Computed values

compound; symmetry; functional; cell volume [Å³]; number of formula units Z
monoclinic Ag₂BaSiTe₃Se; Cm; SevenNet-l3i5 (machine-learned potential); 505.9; 2